Values from experiment

- Nb3Se4: Sommerfeld coefficient (measured) 21 mJ/(mol K²)
- Pr (P63/mmc, dhcp): Sommerfeld coefficient (measured) 22 mJ/(mol K²)
- Nb2InC (polycrystal): Sommerfeld coefficient (measured) 13 mJ/(mol K²)
- UNi2Al3: Sommerfeld coefficient (measured) 120 mJ/(mol K²)
- Fe0.28Pt0.72: Sommerfeld coefficient (measured) 2.7 mJ/(mol K²)
- Rh17S15 (Pm-3m, miassite): Sommerfeld coefficient (measured) 110 mJ/(mol K²)
- In (I4/mmm, A6): Sommerfeld coefficient (measured) 1.7 mJ/(mol K²)
- CaRuO3 (polycrystal): Sommerfeld coefficient (measured) 84 mJ/(mol K²)
- CeSb (Fm-3m, NaCl type): Sommerfeld coefficient (measured) 20 mJ/(mol K²)
- Au: Sommerfeld coefficient (measured) 0.71 mJ/(mol K²)
- Hg (solid): Sommerfeld coefficient (measured) 1.9 mJ/(mol K²)
- Er: Sommerfeld coefficient (measured) 10 mJ/(mol K²)